Computed values

| formula | space group | method | result |
|---|---|---|---|
| rhombohedral U3PaTl3Te8 | R-3m | r²SCAN+rVV10 | average partial charge on thallium by Bader partitioning 0.50 e; average partial charge on protactinium by Bader partitioning 1.85 e; average partial charge on uranium by Bader partitioning 1.67 e; average partial charge on tellurium by Bader partitioning -1.04 e |
| orthorhombic TaURbO6 | Imma | r2SCAN | average partial charge on rubidium by Bader partitioning 0.93 e; average partial charge on uranium by Bader partitioning 3.05 e; average partial charge on tantalum by Bader partitioning 3.07 e; average partial charge on oxygen by Bader partitioning -1.17 e |